First-principles data

r2SCAN meta-GGA predicts that monoclinic Cu$_3$V(PO$_4$)$_4$ (space group Pm, monoclinic) has a vanadium electric field gradient (V$_{zz}$) of 7.60 ×10²¹ V/m², an EFG asymmetry parameter η at the V site of 0.39, a V quadrupolar coupling constant C$_Q$ (absolute value) of 9.55 MHz and a highest ν$_{NQR}$(V) of 2.02 MHz. r²SCAN+rVV10 gives orthorhombic SiAsSe (space group Pnna, orthorhombic) an arsenic electric field gradient (V$_{zz}$) of -15.6 ×10²¹ V/m², an EFG asymmetry parameter η at the As site of 0.84, an As quadrupolar coupling constant C$_Q$ (absolute value) of 117 MHz, a highest ν$_{NQR}$(As) of 65.1 MHz, a selenium electric field gradient (V$_{zz}$) of -30.6 ×10²¹ V/m² and an EFG asymmetry parameter η at the Se site of 0.44. r2SCAN meta-GGA gives rhombohedral yttrium scandium nitride (YScN$_2$) (space group R-3m, rhombohedral) an yttrium electric field gradient (V$_{zz}$) of -2.04 ×10²¹ V/m², an EFG asymmetry parameter η at the Y site of 0.00, a scandium electric field gradient (V$_{zz}$) of 0.60 ×10²¹ V/m², an EFG asymmetry parameter η at the Sc site of 0.00, a Sc quadrupolar coupling constant C$_Q$ (absolute value) of 3.21 MHz and a highest ν$_{NQR}$(Sc) of 0.688 MHz. r2SCAN meta-GGA predicts that rhombohedral intermetallic Ca$_3$Pd$_2$Ga$_7$ (space group R-3m, rhombohedral) has a palladium electric field gradient (V$_{zz}$) of -0.56 ×10²¹ V/m², an EFG asymmetry parameter η at the Pd site of 0.00, a Pd quadrupolar coupling constant C$_Q$ (absolute value) of 8.98 MHz and a highest ν$_{NQR}$(Pd) of 2.69 MHz. r2SCAN meta-GGA gives orthorhombic yttrium gallium selenide (Y$_4$GaSe$_3$) (space group Cmmm, orthorhombic) a gallium electric field gradient (V$_{zz}$) of 3.38 ×10²¹ V/m², an EFG asymmetry parameter η at the Ga site of 0.11, a Ga quadrupolar coupling constant C$_Q$ (absolute value) of 14.0 MHz and a highest ν$_{NQR}$(Ga) of 7.01 MHz. r2SCAN meta-GGA predicts that rhombohedral intermetallic Ba$_3$Rh$_7$Zn$_2$ (space group R-3m, rhombohedral) has a zinc electric field gradient (V$_{zz}$) of -8.17 ×10²¹ V/m², an EFG asymmetry parameter η at the Zn site of 0.00, a Zn quadrupolar coupling constant C$_Q$ (absolute value) of 24.1 MHz and a highest ν$_{NQR}$(Zn) of 7.23 MHz. r²SCAN+rVV10 gives monoclinic tantalum vanadium sulfide (Ta$_2$VS$_6$) (space group C2/m, monoclinic) a tantalum electric field gradient (V$_{zz}$) of -11.8 ×10²¹ V/m², an EFG asymmetry parameter η at the Ta site of 0.06, a Ta quadrupolar coupling constant C$_Q$ (absolute value) of 907 MHz, a highest ν$_{NQR}$(Ta) of 194 MHz, a vanadium electric field gradient (V$_{zz}$) of -2.68 ×10²¹ V/m² and an EFG asymmetry parameter η at the V site of 0.02. r2SCAN meta-GGA predicts that V6PdAs (space group Pm-3) has a vanadium electric field gradient (V$_{zz}$) of 2.59 ×10²¹ V/m², an EFG asymmetry parameter η at the V site of 0.97, a V quadrupolar coupling constant C$_Q$ (absolute value) of 3.25 MHz, a highest ν$_{NQR}$(V) of 0.626 MHz, a palladium electric field gradient (V$_{zz}$) of 0.00 ×10²¹ V/m² and an arsenic electric field gradient (V$_{zz}$) of 0.00 ×10²¹ V/m². r²SCAN+rVV10 gives Tl5TaSe6 (space group C2/m) a tantalum electric field gradient (V$_{zz}$) of 5.61 ×10²¹ V/m², an EFG asymmetry parameter η at the Ta site of 0.40, a Ta quadrupolar coupling constant C$_Q$ (absolute value) of 430 MHz and a highest ν$_{NQR}$(Ta) of 90.6 MHz. r2SCAN meta-GGA gives tetragonal scandium rhodium indium boride (Sc$_2$Rh$_5$InB$_2$) (space group P4/mbm, tetragonal) a scandium electric field gradient (V$_{zz}$) of -1.29 ×10²¹ V/m², an EFG asymmetry parameter η at the Sc site of 0.68, a Sc quadrupolar coupling constant C$_Q$ (absolute value) of 6.87 MHz, a highest ν$_{NQR}$(Sc) of 1.40 MHz, an indium electric field gradient (V$_{zz}$) of 8.12 ×10²¹ V/m² and an EFG asymmetry parameter η at the In site of 0.00. r²SCAN+rVV10 gives triclinic C$_{14}$H$_{20}$N$_6$O$_8$S$_2$Zn (space group P-1, triclinic) a zinc electric field gradient (V$_{zz}$) of -4.75 ×10²¹ V/m², an EFG asymmetry parameter η at the Zn site of 0.53, a Zn quadrupolar coupling constant C$_Q$ (absolute value) of 14.0 MHz, a highest ν$_{NQR}$(Zn) of 4.00 MHz, a sulfur electric field gradient (V$_{zz}$) of 21.5 ×10²¹ V/m² and an EFG asymmetry parameter η at the S site of 0.32. r2SCAN meta-GGA gives LuIn2Sn (space group P4/mmm) a lutetium electric field gradient (V$_{zz}$) of 2.80 ×10²¹ V/m², an EFG asymmetry parameter η at the Lu site of 0.00, a Lu quadrupolar coupling constant C$_Q$ (absolute value) of 237 MHz, a highest ν$_{NQR}$(Lu) of 50.7 MHz, an indium electric field gradient (V$_{zz}$) of 8.61 ×10²¹ V/m² and an EFG asymmetry parameter η at the In site of 0.50. r2SCAN meta-GGA gives cubic gallium aluminum phosphide (Ga$_7$AlP$_8$) (space group F-43m, cubic) an aluminum electric field gradient (V$_{zz}$) of 0.00 ×10²¹ V/m². r²SCAN+rVV10 gives monoclinic bismuth antimonide (Bi$_7$Sb) (space group Cm, monoclinic) an antimony electric field gradient (V$_{zz}$) of -6.91 ×10²¹ V/m², an EFG asymmetry parameter η at the Sb site of 0.27, a Sb quadrupolar coupling constant C$_Q$ (absolute value) of 90.7 MHz and a highest ν$_{NQR}$(Sb) of 26.8 MHz. r2SCAN meta-GGA predicts that Sr3RhAmO6 (space group R-3c) has a strontium electric field gradient (V$_{zz}$) of -4.77 ×10²¹ V/m², an EFG asymmetry parameter η at the Sr site of 0.87, a Sr quadrupolar coupling constant C$_Q$ (absolute value) of 35.2 MHz, a highest ν$_{NQR}$(Sr) of 5.49 MHz, a rhodium electric field gradient (V$_{zz}$) of 5.24 ×10²¹ V/m² and an EFG asymmetry parameter η at the Rh site of 0.00. r2SCAN meta-GGA predicts that hexagonal hafnium nitride (Hf$_3$N) (space group P6$_3$22, hexagonal) has a hafnium electric field gradient (V$_{zz}$) of -19.4 ×10²¹ V/m², an EFG asymmetry parameter η at the Hf site of 0.01, a Hf quadrupolar coupling constant C$_Q$ (absolute value) of 1577 MHz, a highest ν$_{NQR}$(Hf) of 338 MHz, a nitrogen electric field gradient (V$_{zz}$) of -0.18 ×10²¹ V/m² and an EFG asymmetry parameter η at the N site of 0.00. r2SCAN meta-GGA gives Zr2FeRh (space group P4/mmm) a rhodium electric field gradient (V$_{zz}$) of 4.08 ×10²¹ V/m² and an EFG asymmetry parameter η at the Rh site of 0.00. r2SCAN meta-GGA predicts that Th7Rh3 (space group P63mc) has a rhodium electric field gradient (V$_{zz}$) of 10.9 ×10²¹ V/m² and an EFG asymmetry parameter η at the Rh site of 0.71. r2SCAN meta-GGA gives orthorhombic intermetallic Sc$_6$CuZn$_5$ (space group Cmmm, orthorhombic) a copper electric field gradient (V$_{zz}$) of -0.36 ×10²¹ V/m², an EFG asymmetry parameter η at the Cu site of 0.14, a Cu quadrupolar coupling constant C$_Q$ (absolute value) of 1.92 MHz and a highest ν$_{NQR}$(Cu) of 0.965 MHz. r2SCAN meta-GGA gives tetragonal intermetallic Pd$_4$Au$_4$Bi (space group I4/mmm, tetragonal) a palladium electric field gradient (V$_{zz}$) of -4.01 ×10²¹ V/m², an EFG asymmetry parameter η at the Pd site of 0.06, a Pd quadrupolar coupling constant C$_Q$ (absolute value) of 64.0 MHz, a highest ν$_{NQR}$(Pd) of 19.2 MHz, a bismuth electric field gradient (V$_{zz}$) of -22.8 ×10²¹ V/m² and an EFG asymmetry parameter η at the Bi site of 0.00. r2SCAN meta-GGA gives trigonal CsSnSbF$_6$ (space group P3, trigonal) a cesium electric field gradient (V$_{zz}$) of 3.69 ×10²¹ V/m², an EFG asymmetry parameter η at the Cs site of 0.00, a Cs quadrupolar coupling constant C$_Q$ (absolute value) of 0.306 MHz, a highest ν$_{NQR}$(Cs) of 0.066 MHz, a tin electric field gradient (V$_{zz}$) of -25.2 ×10²¹ V/m² and an EFG asymmetry parameter η at the Sn site of 0.00. r2SCAN meta-GGA predicts that orthorhombic zirconium cobalt germanide (Zr$_3$CoGe$_2$) (space group Pnma, orthorhombic) has a cobalt electric field gradient (V$_{zz}$) of 4.04 ×10²¹ V/m², an EFG asymmetry parameter η at the Co site of 0.71, a Co quadrupolar coupling constant C$_Q$ (absolute value) of 41.0 MHz and a highest ν$_{NQR}$(Co) of 8.32 MHz. r2SCAN meta-GGA gives tetragonal intermetallic ScZr$_4$ (space group I4/m, tetragonal) a scandium electric field gradient (V$_{zz}$) of -0.19 ×10²¹ V/m², an EFG asymmetry parameter η at the Sc site of 0.00, a Sc quadrupolar coupling constant C$_Q$ (absolute value) of 1.00 MHz, a highest ν$_{NQR}$(Sc) of 0.215 MHz, a zirconium electric field gradient (V$_{zz}$) of -0.80 ×10²¹ V/m² and an EFG asymmetry parameter η at the Zr site of 0.16. r2SCAN meta-GGA gives monoclinic Gd(CN$_2$)Cl (space group P2$_1$/m, monoclinic) a chlorine electric field gradient (V$_{zz}$) of 3.82 ×10²¹ V/m², an EFG asymmetry parameter η at the Cl site of 0.18, a Cl quadrupolar coupling constant C$_Q$ (absolute value) of 7.55 MHz and a highest ν$_{NQR}$(Cl) of 3.79 MHz.